WC gives Co2RuNi2Al5 (P4mm) a mean density of states in a window of roughly ±0.2 eV centred on E_F of 0.448 states/eV per atom, a spin polarization near the Fermi level of 7.44 % and a maximum spin magnetic moment on a single atom of 0.340 μ_B.

DFT (r2SCAN) predicts that Ce2Pd2Cd (P4/mbm) has a mean density of states in a window of roughly ±0.2 eV centred on E_F of 1.544 states/eV per atom, a spin polarization near the Fermi level of 58.39 % and a maximum spin magnetic moment on a single atom of 0.812 μ_B.